- Cs2AgF4 (Cmce): r2SCAN avg. Bader charge (Cs) 0.92 e, avg. Bader charge (Ag) 1.21 e, avg. Bader charge (F) -0.76 e
- Cd3Zn2SeTe4 (Imm2), (100) surface, 8.8 Å film: r2SCAN E_vac − E_VBM 5.49 eV
- BaSrCuGe3 (Fmmm): r2SCAN ΔH_f -0.59 eV atom⁻¹
- GdYF6 (P-6): r2SCAN VB effective density of states at room temperature 6.9e+20 cm⁻³, VB1–VB2 splitting in the spin channel of the VBM 0.03 eV, absolute VBM↑–VBM↓ separation 0.21 eV
- La2Hf2O5Te2 (I4/mmm): r2SCAN+rVV10 E_above_hull 104 meV atom⁻¹, cohesive energy 6.93 eV atom⁻¹, mass density 7.20 g cm⁻³, E_form (SOC) -3.186 eV atom⁻¹
- C15H16ClN3O4 (P-1): r2SCAN+rVV10 N 2p electron count per atom (filled states) 3.3, occupied N 2p band center relative to the valence band maximum -6.43 eV, Cl 3p electron count per atom (filled states) 1.4, occupied Cl 3p band center relative to the valence band maximum -8.65 eV
- InAl4SbAs4 (Imm2), (001) in-plane biaxial strain of +0.5%: r2SCAN (remark: without LO-TO splitting) highest phonon wavenumber at q = 0 (without LO–TO splitting) 369 cm⁻¹
- KB3N2H12 (Cmcm): r2SCAN EFG tensor eigenvalue V_zz for K -1.91 ×10²¹ V/m², potassium electric field gradient (EFG) asymmetry parameter 0.53, absolute value of the nuclear quadrupole coupling constant of potassium 2.79 MHz, highest ν_NQR(K) 1.46 MHz, EFG tensor eigenvalue V_zz for N -2.98 ×10²¹ V/m², nitrogen electric field gradient (EFG) asymmetry parameter 0.77
- MgZnS2 (R3m): r2SCAN effective mass of electrons 0.23 m_e
- NiSb2O6 (P42/mnm): r2SCAN+U K_0 202 GPa
- LaNi2ZnAl4 (Immm): r2SCAN Im ε_inter at ħω = 0.5 eV 48, Im ε_inter at ħω = 0.75 eV 45, Im ε_inter at ħω = 1 eV 33, Im ε_inter at ħω = 1.25 eV 23, Im ε_inter at ħω = 1.5 eV 19, Im ε_inter at ħω = 2 eV 16
- Ti3NiAl2N (Fd-3m): r2SCAN net magnetization 0.00 μB per atom